First-principles data

Q: What does r2SCAN give for Hg2(HF2)F4 [C2/m]?
A: The daylight transmittance of a 10 nm film is 94 %, the hyperbolic window width is 1.97 eV and the mean imaginary part of the interband dielectric function from 800 to 2500 nm is 0.59.

Q: What does r2SCAN give for Ba6Zn5In [No. 65]?
A: The daylight transmittance of a 10 nm film is 33 %, the hyperbolic window width is 0.00 eV and the mean imaginary part of the interband dielectric function from 800 to 2500 nm is 27.